| compound | space group | case | functional | remark | result | lab value |
|---|---|---|---|---|---|---|
| N-terminated TaN(11−21) (ε-TaN structure) with an Ag(001) overlayer | - | - | r2SCAN+rVV10 | - | work of interfacial separation per unit area 1.62 J m⁻²; W_adh (upper limit 2 × metal surface energy) 1.62 J m⁻²; contact angle 75 °; interlayer distance at the interface 1.69 Å | - |
| Mo6SbS8 | R-3 | - | r²SCAN | - | volume 18.5 Å^3/atom | - |
| C₂CuF₆O₆S₂ | P-1, No. 2 | - | HLE16 | - | magnetic moment per atom 0.06 μB per atom | - |
| GeLa₄SeTe₂ | P2/m, No. 10 | - | r2SCAN+rVV10 | - | La 5d orbital occupancy per atom 2.1; centroid of the occupied La 5d PDOS (EF = 0) -2.79 eV; La 4f orbital occupancy per atom 0.2; centroid of the occupied La 4f PDOS (EF = 0) -2.08 eV; Ge 4s orbital occupancy per atom 1.3; centroid of the occupied Ge 4s PDOS (EF = 0) -7.78 eV | - |
| I4₁md NbAs(001) with an I4/mcm V₅Si₃(110) overlayer, lattice match 2 | - | - | r2SCAN+rVV10 | - | shortest film–substrate distance 2.39 Å | - |
| AgCu₂Se₄V | P-42m, No. 111 | - | r²SCAN | - | position of the strongest Raman peak 225 cm-1; percentage share of the strongest Raman line in the spectrum's area 48; absolute Raman efficiency of the dominant peak 4200 ×10⁻⁹ per cm per sr; Raman efficiency (total) 8800 ×10⁻⁹ per cm per sr; mean optical dielectric constant 7.12 | - |
| La2ZnSi | Fm-3m | - | r²SCAN | - | wavelength of the dip in reflectivity 620 nm; reflectance at the dip 51 % | - |
| MnTe₂ (manganese ditelluride) | P6₃/mmc, No. 194 | - | vdW-DF2 | not the ground state | magnetic moment per atom 1.01 μB per atom | - |
| Ir₂MgPdY₃Zn₂ | Amm2, No. 38 | - | r²SCAN | - | L* 79; color coordinate a* 2; CIE 1976 b* coordinate 2; colour coordinate C* (CIELAB) 3 | - |
| B₂GaN₂P | I-4m2, No. 119 | - | PBEsol | doubtful | static dielectric constant ε0 11.7 | - |
| KSc4SbS4 | P63/mmc | - | r²SCAN | - | shear modulus 46 GPa; modulus of elasticity 113 GPa | - |
| B₂Co₂Ta | I4/mmm, No. 139 | - | r²SCAN | - | volume 9.5 Å^3/atom | - |
| V₂S₅ (vanadium(V) sulfide) | P1, No. 1 | (120) facet | r²SCAN | perhaps lowered by a distortion | surface energy per unit area 0.27 J m⁻² | - |
| GaTi₅ | P-62m, No. 189 | - | r²SCAN | - | shortest Ti–Ti bond length 2.75 Å; minimum titanium–gallium bond distance d_min 2.80 Å | - |
| Au₂BaSnTe₄ | I222, No. 23 | 119Sn Mössbauer spectrum | r2SCAN+rVV10 | - | tin isomer shift referenced to SnO₂ or CaSnO₃ 1.95 mm/s; electric quadrupole splitting at the tin nucleus 0.10 mm/s; zz component of the Sn electric-field-gradient tensor in its principal axis system 1.00 ×10²¹ V/m²; EFG asymmetry (Sn) 0.99 | - |
| LiS₂Y | P2/m, No. 10 | - | r²SCAN | - | static dielectric constant ε0 12.0 | - |
| La₃Rb₃S₈U | R-3m, No. 166 | - | r2SCAN+rVV10 | - | zz component of the Rb electric-field-gradient tensor in its principal axis system -4.80 ×10²¹ V/m²; EFG asymmetry (Rb) 0.16; absolute value of eQV_zz/h at the rubidium nucleus 15.5 MHz; highest Rb NQR frequency 7.78 MHz; zz component of the La electric-field-gradient tensor in its principal axis system 8.39 ×10²¹ V/m²; EFG asymmetry (La) 0.24 | - |
| TlCdBr3 | Pnma | - | r2SCAN+rVV10 | - | mean onsite force constant of the thallium atoms 22 N/m; mean onsite force constant of the cadmium atoms 73 N/m; mean onsite force constant of the bromine atoms 51 N/m | - |
| CuFSrTe | P4/nmm, No. 129 | lithium on the strontium site (Li_Sr), at the chemical potential limit most favorable to the defect | r2SCAN with HSE06 band edges | - | energy of defect formation with the Fermi level at the gap centre -0.26 eV | - |
| Li₆Nb₇O₁₄ | P6₃/m, No. 176 | - | SCAN | - | magnetic moment per atom 0.00 μB per atom | - |
| I-43d Sc4C3(110) on Fm-3m BaF2(110) | - | - | r2SCAN+rVV10 | - | shortest film–substrate distance 2.16 Å; interfacial dipole shift 1.98 eV | - |
| Pbcn W₂C(101) with a Fm-3m Pt(110) overlayer | - | - | r2SCAN+rVV10 | - | interface separation energy 5.57 J m⁻²; shortest film–substrate distance 2.15 Å; work function of Pt minus that of W₂C 1.19 eV | - |
| Ca₂IrZn₂ | Immm, No. 71 | - | r²SCAN | - | average Bader volume of Ca 14.8 Å^3; average Bader volume of Ir 34.7 Å^3; average Bader volume of Zn 20.9 Å^3 | - |
| orthorhombic barium metatitanate | - | +2.25% shear, axes [001] and [010] | r²SCAN | - | minimum optical phonon frequency ω_min at the Γ point (imaginary modes negative) -70.92 cm-1; ⟨ε∞⟩ 5.296; directionally averaged long-wavelength refractive index 2.301 | unstrained BaTiO3 (P4mm): electronic permittivity = 5.8 (from n squared); unstrained BaTiO3 (orthorhombic, Amm2): refractive index = 2.395 (at 589 nm, least principal value) |